Simulation summary

r2SCAN meta-GGA predicts that Sc8CTe4Se3 (R-3m) has an interband imaginary permittivity ε″ at 3 eV of 6.6 and an interband imaginary permittivity ε″ at 5 eV of 9.0.

r2SCAN+rVV10 predicts that Ag5MnTe6 (C2/m, no. 12) has a plasma energy ħω_p of 4.41 eV, an rms band velocity at the Fermi level of 6.12 ×10⁵ m/s, an interconnect figure of merit ρλ of 16.8 ×10⁻¹⁶ Ω m², a lowest Drude plasma frequency of 4.06 eV, a largest intraband plasma frequency of 4.85 eV and a resistivity × MFP along the best axis of 14.3 ×10⁻¹⁶ Ω m².